DFT results

Li₆Zr₂O₇ [C2/c] by DFT-r2SCAN → cell volume V (Z = 4) 625.2 Å³
germanium(IV) sulfide [P2₁/c] by PET-MAD-S 1.6+D3(BJ) (machine-learned potential) → cell volume V 294.1 Å³, number of formula units Z 4
Pb₃MgSnS₅ [R3m] by DFT-HSE06 → cell volume V (hexagonal axes, 30 atoms) 730.2 Å³
rutile tungsten dioxide [P4₂/mnm] by PET-MAD-S 1.6 (machine-learned potential) → cell volume V 65.97 Å³, number of atoms in the cell 6, volume per atom 10.99 Å³
C49 TiSi2 [Cmcm] by DFT-r2SCAN → cell volume V (Z = 4) 169.9 Å³
CsNaMgI4 [P21/m] by r²SCAN+rVV10 → cell volume V 588.0 Å³, number of formula units Z 2
NaLi₃(SO₄)₂ [P2] by DFT-HSE06 → cell volume V (14 atoms) 168.0 Å³
Bi2SeTe2 [R3m] by PBE+D3(BJ) → cell volume V (hexagonal axes) 472.2 Å³, number of atoms in the cell 15, volume per atom 31.48 Å³